Calculated properties

| crystal | symmetry | theory | result |
|---|---|---|---|
| BaYAgO₃ | P2₁/m, monoclinic | r²SCAN | O 2p PDOS per atom integrated over occupied states 5.1; oxygen 2p band centre (filled states only, valence band top at zero) -1.75 eV |
| La3Y2Bi3 | P63/mcm | r2SCAN+rVV10 | Bi 6s PDOS per atom integrated over occupied states 1.6; band center ε_6s − EF of occupied Bi states -11.15 eV; Bi 6p PDOS per atom integrated over occupied states 3.6; band center ε_6p − EF of occupied Bi states -2.80 eV |